{"formula": "tetragonal Ba2TiSi2O8", "sg": "P4bm, #100", "xc": "PET-MAD-S 1.6 (machine-learned potential)", "conventional cell volume (26 atoms) [Å³]": 382.2}